Calculated properties

In4Ta4MoSe10 (P-3m1)
functional: rev-vdW-DF2
ionisation energy of a free-standing layer: 5.55 eV
vacuum level difference across the freestanding monolayer: 0.00 eV
calculated band gap increase from bulk to freestanding monolayer: 0.00 eV
total magnetic moment per area of an isolated single layer: 0 μB per nm²

orthorhombic LaS₃ (Cmcm, no. 63)
functional: r²SCAN+D4
ionisation energy of a free-standing layer: 6.54 eV
vacuum level difference across the freestanding monolayer: 0.00 eV
calculated band gap increase from bulk to freestanding monolayer: 0.00 eV
total magnetic moment per area of an isolated single layer: 0 μB per nm²
exfoliation energy: 18.2 meV/Å^2